First-principles data

When Cu8Ti3 (C2/m) is calculated with EAM (force field), the volume of the conventional unit cell is 299.9 Å³ and the number of formula units Z is 2.

When CoO3Sn (R-3) is calculated with PBE (remark: not the ground state), the cell volume V (hexagonal axes) is 356.5 Å³ and the number of formula units Z is 6.

We ran LDA on AuPtScZn (F-43m) and found that its conventional cell volume is 252.9 Å³ and its number of atoms in the cell is 16.

We ran rev-vdW-DF2 on Br3I5Li2Y2 (Cm) and found that its conventional cell volume (24 atoms) is 816.7 Å³.

We ran PBEsol on As4CdP4Zn3 (P1) and found that its unit cell volume is 242.6 Å³ and its number of atoms in the cell is 12.

When Li2Nb2O7Yb (Imm2) is calculated with r2SCAN, the volume of the unit cell is 280.8 Å³ and the number of formula units Z is 2.

When CrAg5P (P4/mmm) is calculated with MACE-MPA-0 (machine-learned potential) (remark: not the ground state), the cell volume (Z = 1) is 128.5 Å³ and the volume per atom is 18.36 Å³.

When C2Hf2Ta (R-3m) is calculated with HSE06, the volume of the conventional unit cell (hexagonal axes) is 211.6 Å³ and the number of formula units Z is 3.